Tl2CdUS4 (P2/m, monoclinic) was studied in r²SCAN+rVV10, where its energy above hull (E_hull) equals 25 meV atom⁻¹, its cohesive energy equals 4.08 eV atom⁻¹, its ρ_calc equals 7.30 g/cm^3 and its ΔHf (incl. SOC) equals -0.999 eV atom⁻¹.